{"formula": "Zr6P3Se4S2", "sg": "C2/m", "xc": "BEEF-vdW", "density of states within about 0.4 eV of the Fermi level [states/eV per atom]": 0.329}
{"formula": "Ag-Cu-Al compound Ag2CuAl", "sg": "P2/m", "case": "neutral C at an interstitial site, cell size N_atoms = 32", "xc": "r2SCAN", "density of states within about 0.4 eV of the Fermi level [states/eV per atom]": 0.261}
{"formula": "Ta3Pt", "sg": "Pm-3n", "xc": "TASK", "density of states within about 0.4 eV of the Fermi level [states/eV per atom]": 0.873}
{"formula": "cobalt palladium platinum germanide (CoPdPt6Ge4)", "sg": "Pm", "xc": "MS-PBEl", "density of states within about 0.4 eV of the Fermi level [states/eV per atom]": 0.335}
{"formula": "Rh-Au compound Rh5Au4", "sg": "I4/mmm", "xc": "LDA", "density of states within about 0.4 eV of the Fermi level [states/eV per atom]": 1.546}
{"formula": "LaPtAs", "sg": "P-6m2", "case": "Hf substituting for La, 1 in 12", "xc": "MS-PBEl", "density of states within about 0.4 eV of the Fermi level [states/eV per atom]": 0.406}
{"formula": "Y-Sn compound YSn", "sg": "Cmcm", "xc": "PBEsol", "density of states within about 0.4 eV of the Fermi level [states/eV per atom]": 0.551}
{"formula": "CaPd3Si2", "sg": "Imm2", "case": "Al substituting for Si (site 2 of 2), 1 in 12", "xc": "r2SCAN", "density of states within about 0.4 eV of the Fermi level [states/eV per atom]": 0.339}
{"formula": "BaMg4Ge2Si", "sg": "P4/mmm", "case": "neutral vacant Si site, cell size N_atoms = 32", "xc": "LDA", "density of states within about 0.4 eV of the Fermi level [states/eV per atom]": 0.275}
{"formula": "Au-Ni-Sn compound Au2Ni3Sn2", "sg": "R-3m", "xc": "HSE06", "density of states within about 0.4 eV of the Fermi level [states/eV per atom]": 0.344}
{"formula": "cobalt nickel silicide (CoNiSi)", "sg": "Pnma", "case": "15 GPa", "xc": "r2SCAN", "density of states within about 0.4 eV of the Fermi level [states/eV per atom]": 0.716}
{"formula": "Sr-Cu-Sn compound SrCu4Sn2", "sg": "I4/mcm", "xc": "HISS", "density of states within about 0.4 eV of the Fermi level [states/eV per atom]": 0.227}
{"formula": "strontium nickel silicide (SrNi2Si)", "sg": "Pmmn", "xc": "HSE06", "density of states within about 0.4 eV of the Fermi level [states/eV per atom]": 0.319}
{"formula": "Ti-Nb-Mo compound TiNb2Mo3", "sg": "P4/mmm", "case": "Ta-for-Nb substitution, 1 in every 8 substituted", "xc": "WC", "density of states within about 0.4 eV of the Fermi level [states/eV per atom]": 1.057}
{"formula": "Rh-Co-Pd compound RhCo6Pd", "sg": "Amm2", "xc": "BEEF-vdW", "density of states within about 0.4 eV of the Fermi level [states/eV per atom]": 0.896, "spin polarisation near the Fermi level [%]": -47.98, "largest spin moment on one atom [μB]": 1.740}
{"formula": "Au-Bi compound AuBi", "sg": "P6_3/mmc", "xc": "TM", "density of states within about 0.4 eV of the Fermi level [states/eV per atom]": 0.406}